P-3m1 SrMg2N2(0001) on Fm-3m NaI(100) by r2SCAN+rVV10 with HSE06 band edges → Ev(SrMg2N2) - Ev(NaI) 2.18 eV, Ec(SrMg2N2) - Ec(NaI) 0.66 eV
Cmcm Gd3NbO7(010) on P42/nmc ZrO2(001) by r2SCAN+rVV10 with HSE06 band edges (remark: 4f levels left out) → Ev(Gd3NbO7) - Ev(ZrO2) 2.35 eV, Ec(Gd3NbO7) - Ec(ZrO2) 0.91 eV
I-42d ZnSnP2(110) on a Fm-3m CdF2(110) substrate by r2SCAN+rVV10 with HSE06 band edges → Ev(ZnSnP2) - Ev(CdF2) 4.38 eV, Ec(ZnSnP2) - Ec(CdF2) 0.87 eV
P-4m2 AlInP2(100) [zincblende (110)] on I4/m Ba2CaWO6(001) by r2SCAN+rVV10 with HSE06 band edges → Ev(AlInP2) - Ev(Ba2CaWO6) 2.33 eV, Ec(AlInP2) - Ec(Ba2CaWO6) 0.269 eV
Pm-3m KZnF3(100) on an I4/mmm Bi2O2Se(103) substrate by r2SCAN+rVV10 with HSE06 band edges → Ev(KZnF3) - Ev(Bi2O2Se) -2.06 eV
Fm-3m NaBr(100) on a F-43m ScNiSb(110) substrate by r2SCAN+rVV10 with HSE06 band edges → Ev(NaBr) - Ev(ScNiSb) -4.89 eV, Ec(NaBr) - Ec(ScNiSb) 0.0835 eV
Fd-3m Si(111) on a Pn-3m SiC2N4(110) substrate, lattice match 2 by r2SCAN+rVV10 with HSE06 band edges → Ev(Si) - Ev(SiC2N4) 2.02 eV, Ec(Si) - Ec(SiC2N4) -2.43 eV
R-3m CdCl2(0001) on a P63/mmc MoSe2(0001) substrate by r2SCAN+rVV10 with HSE06 band edges → Ev(CdCl2) - Ev(MoSe2) -3.43 eV, Ec(CdCl2) - Ec(MoSe2) 0.0317 eV
P63/mmc InGaO3(0001) on a P63/mmc GaSe(0001) substrate by r2SCAN+rVV10 with HSE06 band edges → Ev(InGaO3) - Ev(GaSe) -3.66 eV, Ec(InGaO3) - Ec(GaSe) -2.16 eV
Pnna GeAsSe(001) on a R-3c Ga2O3(01-12) substrate by r2SCAN+rVV10 with HSE06 band edges → Ev(GeAsSe) - Ev(Ga2O3) 1.15 eV, Ec(GeAsSe) - Ec(Ga2O3) -1.21 eV
R-3m NaInS2(10-11) on I4/mmm Bi2O2Se(101) by r2SCAN+rVV10 with HSE06 band edges → Ev(NaInS2) - Ev(Bi2O2Se) -0.975 eV, Ec(NaInS2) - Ec(Bi2O2Se) 0.881 eV
Fm-3m LiBr(100) on I41/a CaMoO4(001) by r2SCAN+rVV10 with HSE06 band edges → Ev(LiBr) - Ev(CaMoO4) 1.65 eV, Ec(LiBr) - Ec(CaMoO4) 2.97 eV
P-3m1 Mg3Sb2(0001) on R-3m RbTmO2(10-14) by r2SCAN+rVV10 with HSE06 band edges (remark: 4f levels left out) → Ev(Mg3Sb2) - Ev(RbTmO2) 3.56 eV, Ec(Mg3Sb2) - Ec(RbTmO2) -1.04 eV
I-42d AgInS2(101) on an I4/mmm Sr4As2O(110) substrate by r2SCAN+rVV10 with HSE06 band edges → Ev(AgInS2) - Ev(Sr4As2O) -1.01 eV, Ec(AgInS2) - Ec(Sr4As2O) -1.30 eV
P-4m2 AlGaAs2(100) [zincblende (110)] on a F-43m SiGe(110) substrate by HSE06 hybrid DFT (remark: not checked against measurements) → Ev(AlGaAs2) - Ev(SiGe) -0.64 eV, Ec(AlGaAs2) - Ec(SiGe) 0.10 eV
P21/m TiS3(001) on P42/mnm SnO2(101), fit 3 by r2SCAN+rVV10 with HSE06 band edges → Ev(TiS3) - Ev(SnO2) 2.25 eV, Ec(TiS3) - Ec(SnO2) 0.483 eV